PBEsol+DMFT predicts that Pt4NiCu5 (P4/mmm) (-1% biaxial strain in the (001) plane) has an electronic heat capacity coefficient γ of 27.44 mJ/(mol K²).
PBEsol+DMFT predicts that MoGaO2 (R-3m) has an electronic heat capacity coefficient γ of 2.884 mJ/(mol K²).
PBEsol+DMFT gives tetragonal Hf4ZrRh (P4/mmm, tetragonal) an electronic heat capacity coefficient γ of 14.178 mJ/(mol K²).
PBEsol+DMFT gives tetragonal ScFeGe(001) surface (I4/mmm, tetragonal) (t_film = 12.5 Å) an electronic heat capacity coefficient γ of 4.134 mJ/(mol K²).
PBEsol+DMFT predicts that monoclinic Rh2Co (C2/m, monoclinic) (uniaxial [010] strain of -1.5%) has an electronic heat capacity coefficient γ of 26.298 mJ/(mol K²).
PBEsol+DMFT predicts that tetragonal CoNiCu3Al5(110) surface (P4mm, tetragonal) (t_film = 4.1 Å) has an electronic heat capacity coefficient γ of 26.98 mJ/(mol K²).
PBEsol+DMFT gives rhombohedral Co2Al5(11-20) surface (R-3m, rhombohedral) (t_film = 5.5 Å) an electronic heat capacity coefficient γ of 41.608 mJ/(mol K²).
PBEsol+DMFT predicts that hexagonal TiFeP (P-62m, hexagonal) has an electronic heat capacity coefficient γ of 9.873 mJ/(mol K²).
PBEsol+DMFT gives tetragonal SrNiSn2Ge (I4mm, tetragonal) an electronic heat capacity coefficient γ of 3.585 mJ/(mol K²).
PBEsol+DMFT gives tetragonal CaLaRu2Sn2 (P4mm, tetragonal) an electronic heat capacity coefficient γ of 9.414 mJ/(mol K²).
PBEsol+DMFT predicts that cubic WMoIrAl (F-43m, cubic) has an electronic heat capacity coefficient γ of 2.492 mJ/(mol K²).
PBEsol+DMFT predicts that cubic Co3Ga (Pm-3m, cubic) has an electronic heat capacity coefficient γ of 48.20 mJ/(mol K²).
PBEsol+DMFT gives tetragonal Ti5Co3Al2 (P4/mmm, tetragonal) an electronic heat capacity coefficient γ of 40.09 mJ/(mol K²).
PBEsol+DMFT gives trigonal NbSnS2Se2 (P-3m1, trigonal) ((0001) biaxial strain, ε = +0.5%) an electronic heat capacity coefficient γ of 7.050 mJ/(mol K²).
PBEsol+DMFT predicts that tetragonal ScTa4Fe5(110) surface (P4/mmm, tetragonal) (t_film = 4.3 Å) has an electronic heat capacity coefficient γ of 36.20 mJ/(mol K²).
PBEsol+DMFT gives trigonal CoNiV2Sb4 (P-3m1, trigonal) ((0001) biaxial strain, ε = -0.75%) an electronic heat capacity coefficient γ of 23.424 mJ/(mol K²).
PBEsol+DMFT predicts that TaNb2Co9 (R-3m) has an electronic heat capacity coefficient γ of 33.25 mJ/(mol K²).
PBEsol+DMFT predicts that rhombohedral Hf2VS6 (R-3, rhombohedral) ((0001) biaxial strain, ε = -1.5%) has an electronic heat capacity coefficient γ of 35.424 mJ/(mol K²).
PBEsol+DMFT gives tetragonal RhCo(110) surface (I4_1/amd, tetragonal) (t_film = 10.2 Å) an electronic heat capacity coefficient γ of 30.92 mJ/(mol K²).
PBEsol+DMFT gives Co4PtNi8 (C2/m) an electronic heat capacity coefficient γ of 300.8 mJ/(mol K²).
PBEsol+DMFT gives tetragonal YCoC (P4_2/mmc, tetragonal) an electronic heat capacity coefficient γ of 19.983 mJ/(mol K²). Experimentally, it has a Sommerfeld coefficient of 14.01 mJ/(mol K²).
PBEsol+DMFT predicts that tetragonal CoNi2AuIn2 (P-4m2, tetragonal) (remark: not the ground state) has an electronic heat capacity coefficient γ of 68.04 mJ/(mol K²).
PBEsol+DMFT predicts that rhombohedral CaNbO3 (R-3m, rhombohedral) has an electronic heat capacity coefficient γ of 4.055 mJ/(mol K²).
PBEsol+DMFT gives orthorhombic VMoN2 (Pmm2, orthorhombic) an electronic heat capacity coefficient γ of 5.924 mJ/(mol K²).